{"formula": "Mg3MnNi2", "sg": "Fd-3m", "xc": "r2SCAN meta-GGA", "mean vibrational wavenumber of the Mg sublattice [cm⁻¹]": 224, "mean vibrational wavenumber of the Mn sublattice [cm⁻¹]": 204, "mean vibrational wavenumber of the Ni sublattice [cm⁻¹]": 170}